DFT results

Formula, Space group, Theory, Result
S₃Sc₄, "Cmmm, orthorhombic", r²SCAN, mean force-constant self-term for Sc 114 N/m; mean force-constant self-term for S 176 N/m
CuMoO₄-III, -, r²SCAN, mean force-constant self-term for Cu 190 N/m; mean force-constant self-term for Mo 682 N/m; mean force-constant self-term for O 244 N/m